First-principles data

Task: estimate the AMSET without the carriers' screening of phonons (r2SCAN's bands fitted to HSE06's, with spin-orbit coupling) result for Mg2HgS3 (Cmc2_1) (temperature: 600, bands: hse06, carriers: electrons, doping: 19).
Answer: n-type carrier mobility at 600 K computed with AMSET 28 cm²/Vs, AMSET-calculated n-type mobility at 600 K along the axis with the second-highest mobility 29 cm²/Vs, POP share of the total electron scattering rate at 600 K (pure crystal) 96 %, intrinsic electron–polar-phonon scattering rate at 600 K 203.3 per ps, electron drift mobility μ computed using AMSET at a carrier density of 10¹⁹ cm⁻³ and 600 K 24 cm²/Vs and AMSET n-type conductivity at 600 K for n = 10¹⁹ cm⁻³ 39 S/cm

Task: estimate the AMSET without the carriers' screening of phonons (r2SCAN's bands fitted to HSE06's, with spin-orbit coupling) result for BaThP2 (R-3m) (temperature: 600, bands: hse06, carriers: electrons, doping: 19).
Answer: n-type carrier mobility at 600 K computed with AMSET 44 cm²/Vs, AMSET-calculated n-type mobility at 600 K along the axis with the second-highest mobility 44 cm²/Vs, POP share of the total electron scattering rate at 600 K (pure crystal) 97 %, intrinsic electron–polar-phonon scattering rate at 600 K 129.6 per ps, electron drift mobility μ computed using AMSET at a carrier density of 10¹⁹ cm⁻³ and 600 K 41 cm²/Vs and AMSET n-type conductivity at 600 K for n = 10¹⁹ cm⁻³ 66 S/cm

Q: What does AMSET without the carriers' screening of phonons (r2SCAN's bands fitted to HSE06's, with spin-orbit coupling) give for Sn2GeTe3 (P3_1)?
A: The n-type carrier mobility at 600 K computed with AMSET is 189 cm²/Vs, the AMSET thermopower at n = 10¹⁹ cm⁻³ and T = 600 K is -296 uV/K, the AMSET-calculated n-type mobility at 600 K along the axis with the second-highest mobility is 155 cm²/Vs, the intrinsic electron–polar-phonon scattering rate at 600 K is 35.6 per ps, the POP share of the total electron scattering rate at 600 K (pure crystal) is 80 % and the AMSET n-type conductivity at 600 K for n = 10¹⁹ cm⁻³ is 281 S/cm.

Task: estimate the AMSET without the carriers' screening of phonons (r2SCAN's bands fitted to HSE06's, with spin-orbit coupling) result for ordered CuAlTe0.5Se1.5 (C2).
Answer: n-type carrier mobility at 600 K computed with AMSET 202 cm²/Vs, peak n-type thermoelectric power factor S²σ at 600 K from AMSET 7.0 μW/(cm K²), AMSET thermopower at n = 10¹⁹ cm⁻³ and T = 600 K -185 uV/K, peak n-type ZT at 600 K with an assumed lattice thermal conductivity 0.34, AMSET-calculated n-type mobility at 600 K along the axis with the second-highest mobility 200 cm²/Vs and intrinsic electron–polar-phonon scattering rate at 600 K 41.5 per ps